First-principles data

r2SCAN run on rhombohedral Mn2NiCuSb2 in R3m finished: E above hull = 2 meV per atom, cohesive energy (E_coh) = 3.62 eV atom⁻¹, total density of states (TDOS) at E_F = 0.17 per eV per atom, γ_band = 2.34 mJ/(mol K²), density = 7.34 g/cm³, DFT+SOC formation energy = -0.262 eV atom⁻¹
r2SCAN run on monoclinic Zr4Nb2Ga3N3 in C2/c finished: E above hull = 124 meV per atom, cohesive energy (E_coh) = 6.00 eV atom⁻¹, total density of states (TDOS) at E_F = 0.44 per eV per atom, γ_band = 12.4 mJ/(mol K²), density = 7.24 g/cm³
r2SCAN run on tetragonal Zr2VMnGe2 in P-4m2 finished: E above hull = 15 meV per atom, cohesive energy (E_coh) = 5.22 eV atom⁻¹, total density of states (TDOS) at E_F = 0.32 per eV per atom, γ_band = 4.62 mJ/(mol K²), density = 6.99 g/cm³
r²SCAN+rVV10 run on BaAg8Se6 in R-3 finished: E above hull = 109 meV per atom, cohesive energy (E_coh) = 3.24 eV atom⁻¹, total density of states (TDOS) at E_F = 0.72 per eV per atom, γ_band = 25.3 mJ/(mol K²), density = 6.66 g/cm³
r2SCAN run on tetragonal MnFeRhGa in P-4m2 finished: E above hull = 104 meV per atom, cohesive energy (E_coh) = 4.36 eV atom⁻¹, total density of states (TDOS) at E_F = 0.55 per eV per atom, γ_band = 5.24 mJ/(mol K²), density = 8.87 g/cm³
r2SCAN run on tetragonal Ta6MoIr in I4/mmm finished: E above hull = 17 meV per atom, cohesive energy (E_coh) = 7.88 eV atom⁻¹, total density of states (TDOS) at E_F = 0.48 per eV per atom, γ_band = 9.04 mJ/(mol K²), density = 16.69 g/cm³, DFT+SOC formation energy = -0.330 eV atom⁻¹
r2SCAN run on Sr10Al4Si6O in Immm finished: E above hull = 11 meV per atom, cohesive energy (E_coh) = 3.73 eV atom⁻¹, total density of states (TDOS) at E_F = 0.16 per eV per atom, γ_band = 8.0 mJ/(mol K²), density = 3.26 g/cm³
r²SCAN+rVV10 run on Ag2InSe2S in Cc finished: E above hull = 87 meV per atom, cohesive energy (E_coh) = 3.21 eV atom⁻¹, total density of states (TDOS) at E_F = 0.53 per eV per atom, γ_band = 7.50 mJ/(mol K²), density = 5.62 g/cm³